formula & space group & functional & n-type Fermi-level limit below the conduction band edge [eV] \\
\hline
palladium thiophosphate (Pd₃P₂S₈) & P-3m1 & r²SCAN+rVV10 with HSE06 band edges & 0.22 \\
silver carbonate (Ag₂CO₃) & P2₁/m & r²SCAN with HSE06 band edges & 0.55 \\
Sr₂VN₃ & C2/c & r²SCAN with HSE06 band edges & -0.89 \\
GeSiSe₃ & C2/m & r²SCAN+rVV10 with HSE06 band edges & 0.61 \\